Simulation summary

- copper trifluoride, neutral Cu vacancy in a sheet, 32-atom cell: r²SCAN E_vac − E_CBM 9.17 eV
- SrAu2P4 (Fddd), (013) surface, ending in P over P and SrAu2, from the bulk band edges: r²SCAN E_vac − E_CBM 4.13 eV
- iron silicide (FeSi64) (P-43m, no. 215), (100) surface plane, terminated by Si (out of 8 Si) over 8 Si, 8 Si, 8 Si, 8 Si, 8 Si and 8 Si, from the bulk band edges: r²SCAN E_vac − E_CBM 4.55 eV
- Y2BaSi2O7F2 (P-1, no. 2), (010) surface plane, terminated by F over O, from the bulk band edges: HSE E_vac − E_CBM 0.42 eV
- ferric niobate (C2/m, no. 12), (010) surface plane, terminated by half a plane of FeNbO4 over FeNbO4, from the bulk band edges: r²SCAN+U E_vac − E_CBM 4.25 eV
- MgNiO2 (P4/mmm), (001) surface, ending in MgO over NiO, from the bulk band edges: HSE E_vac − E_CBM 0.72 eV
- zinc scandium selenide (ZnSc2Se4) (Fd-3m, no. 227), (100) surface plane, terminated by half a plane of Zn over Sc2Se4, from the bulk band edges: r²SCAN E_vac − E_CBM 5.37 eV
- HfZr3O8 (P-1), (112) surface, ending in 2 O over 2 O and 2 O, from the bulk band edges: r²SCAN E_vac − E_CBM 2.91 eV
- silver indium aluminum selenide (Ag3InAl2Se6) (I-4, no. 82), (103) surface plane, terminated by 2 Se over Se and 3 Al, from the bulk band edges: r²SCAN+rVV10 E_vac − E_CBM 4.72 eV
- MoSb2O6 (P-1, no. 2), (100) surface plane, terminated by Sb over O and O, from the bulk band edges: HSE E_vac − E_CBM 3.35 eV
- L-Mg2NF, (001) surface plane, terminated by Mg over NF, from the bulk band edges: r²SCAN E_vac − E_CBM 1.37 eV
- ordered AgIn0.5Ga0.5Te2 (I-42m, no. 121), (001) surface plane, terminated by half a plane of Ag over 2 Te, from the bulk band edges: r²SCAN+rVV10 E_vac − E_CBM 4.52 eV
- calcium titanium trioxide (R-3, no. 148), (10-11) surface plane, 17.4 Å film: GGA-PBEsol E_vac − E_CBM 1.43 eV
- PbMnTeO6 (P312, no. 149), (11-20) surface plane, 10.2 Å film: r²SCAN (remark: not the ground state) E_vac − E_CBM 5.24 eV
- In2V2O7 (Cm), (110) surface, ending in O over O and V, from the bulk band edges: HSE E_vac − E_CBM 5.04 eV
- AlNb4Te4Se4 (F-43m), (100) surface, ending in Te2Se over Se, from the bulk band edges: r²SCAN+rVV10 E_vac − E_CBM 4.96 eV
- CdHgTe2 (P21/c), sheet, 2 layers: r²SCAN+D3(BJ) E_vac − E_CBM 4.48 eV
- calcium magnesium diphosphate (P-1, no. 2), (001) surface plane, terminated by 2 O over O, from the bulk band edges: HSE E_vac − E_CBM 1.42 eV
- Na2CdCl4 (Pbam), (010) surface, ending in Cl over Cd, from the bulk band edges: r²SCAN E_vac − E_CBM 3.38 eV
- In2VTe4 (P-3m1), (0001) surface, ending in Te over In, from the bulk band edges: r²SCAN+rVV10 E_vac − E_CBM 3.97 eV
- magnesium tin telluride (MgSn4Te5) (R-3m, no. 166), (11-20) surface plane, 4.4 Å film: r²SCAN E_vac − E_CBM 3.63 eV
- α-gadolinium metaborate, (11-1) surface plane, terminated by B (out of BO) over half a plane of O, B, O (out of BO) and O, from the bulk band edges: r²SCAN E_vac − E_CBM 2.76 eV
- β-erbium pyrosilicate, (010) surface plane, terminated by Er over 2 O, from the bulk band edges: HSE (remark: 4f levels left out) E_vac − E_CBM -0.13 eV
- Nd2TeS2 (P-3m1, no. 164), (10-10) surface plane, terminated by half a plane of Te over NdS, from the bulk band edges: HSE (remark: 4f levels left out) E_vac − E_CBM 3.49 eV